{"formula": "C10H13ClN2O4S", "sg": "C2/m, No. 12", "xc": "r2SCAN+rVV10", "unit cell volume (124 atoms) [Å³]": 1247}
{"formula": "Ti5Mn4Rh", "sg": "P4/mmm, No. 123", "xc": "r2SCAN", "conventional cell volume [Å³]": 137.4, "number of atoms in the cell": 10}
{"formula": "Zr2Au4Cd3", "sg": "P-3m1", "xc": "HSEsol", "unit cell volume [Å³]": 169.1, "number of atoms in the cell": 9}
{"formula": "Mg8Ga2Ge", "sg": "C2/m, No. 12", "xc": "r2SCAN", "cell volume [Å³]": 459.4, "number of formula units Z": 2}
{"formula": "Ge7Si", "sg": "R3m, No. 160", "xc": "LDA", "volume of the conventional unit cell (hexagonal axes) [Å³]": 516.3, "number of formula units Z": 3}
{"formula": "K5ErMo4O16", "sg": "C2/c, No. 15", "xc": "r2SCAN", "conventional cell volume [Å³]": 1728, "number of atoms in the cell": 104, "volume per atom [Å³]": 16.62}
{"formula": "bcc Ta", "xc": "LDA", "conventional cell volume [Å³]": 34.20, "number of atoms in the cell": 2, "volume per atom [Å³]": 17.10}
{"formula": "CdZnGeO4", "sg": "Imma, No. 74", "xc": "MACE-MPA-0 (machine-learned potential)", "unit-cell volume [Å³]": 339.2, "number of formula units Z": 4}
{"formula": "CuAu2Te4", "sg": "C2/m, No. 12", "xc": "AM05", "volume of the conventional unit cell (Z = 2) [Å³]": 338.6}
{"formula": "BaAu2H", "sg": "P-6m2", "xc": "r2SCAN", "cell volume V (8 atoms) [Å³]": 177.4}
{"formula": "CoRhIn2O8", "sg": "P-1, No. 2", "xc": "PBEsol", "remark": "doubtful", "unit cell volume [Å³]": 131.9, "number of atoms in the cell": 12}
{"formula": "Co2Ag2Ni", "sg": "I4mm", "xc": "EAM (force field)", "volume of the unit cell (Z = 2) [Å³]": 137.0, "volume per atom [Å³]": 13.70}